| crystal | symmetry | functional | static dielectric constant εs (AMSET input) | effective polar-optical-phonon (POP) energy [meV] |
|---|---|---|---|---|
| InSb3Se6 | R3m, rhombohedral | phonons at Γ and the response to a field (r2SCAN+rVV10) | 89.3 | 21 |
| BaZrN2 | P4/nmm, tetragonal | phonons at Γ and the response to a field (r2SCAN) | 30.0 | 44 |